Calculated properties

Compound  Method  Remark  r2SCAN energy of H₂O fragments coadsorbed on neighboring sites [eV]
delta-hafnium mononitride(100)  DFT (r2SCAN)  on (100), O next to Hf, H to N  -0.80